MACE-MPA-0 (machine-learned potential) gives cubic Pb3MgO (space group #221) a volume of the unit cell (5 atoms) of 127.6 Å³ and a volume per atom of 25.51 Å³.
PBE gives trigonal TiW3CN3 (space group #156) a volume of the unit cell (Z = 1) of 82.65 Å³.